Calculated properties

When monoclinic NaBH₄S₄ (Pc, monoclinic) is calculated with r2SCAN, the total magnetic moment is 0.00 μB/formula unit.
When KCuAuBr6 (P1) is calculated with r2SCAN+rVV10, the total magnetic moment is 0.00 μB/formula unit.